Calculations on Ni10ZrMg in No. 47 with r2SCAN yield a total spin moment of 4.13 μB/formula unit.
Calculations on CrV2Zr3As3 in No. 139 with PBEsol yield a magnetic moment of 0.00 μB/formula unit.
Calculations on Tc3Nb4TiSr4K4O24 in No. 215 with r2SCAN (remark: the magnetic order is undecided) yield a total magnetic moment of 3.00 μB/formula unit.
With r²SCANh, we obtain for GaSc18Y8N27 in No. 156 a magnetic moment of 0.00 μB/formula unit.
With r²SCAN+rVV10, we obtain for Ge2SiSe4Br4 in No. 17 a total magnetic moment of 0.00 μB per formula unit.
With r²SCAN+rVV10, we obtain for NbTi2HfO8 in No. 44 (remark: another spin order may be lower) a magnetic moment of 1.01 μB/formula unit.
Calculations on Be4Pt5Ca2 in No. 69 with r2SCAN yield a total magnetic moment of 0.00 μB per formula unit.
Calculations on RbBr4 in No. 1 with r²SCAN+rVV10 yield a total spin moment per formula unit of 0.00 μB.
With r²SCAN+rVV10, we obtain for RaHfTe3 in Pnma a magnetic moment of 0.00 μB/formula unit.
With r2SCAN, we obtain for MnZrPb2O6 in No. 99 (remark: another spin order may be lower) a net magnetic moment of 3.0 μB/formula unit.
With r²SCAN+rVV10, we obtain for BeTl2GeTe4 in No. 121 a net magnetic moment per f.u. of 0.00 Bohr magnetons.
Calculations on CuRh6Fe5 in No. 65 with r2SCAN yield a net magnetic moment of 22.82 μB/formula unit.
Calculations on MoYO3 in No. 62 with r²SCANh yield a magnetic moment of 0.00 μB per formula unit.
With r2SCAN, we obtain for MnAu6Al2 in C2/m (remark: the magnetic order is undecided) a magnetic moment of 0.00 μB per formula unit.
With PBE, we obtain for Zr2CrN3 in No. 139 (remark: another spin order may be lower) a total spin moment per formula unit of 2.65 μB.
With r²SCAN+U, we obtain for Pu3CsO9 in No. 2 a net magnetic moment per f.u. of 7.00 Bohr magnetons.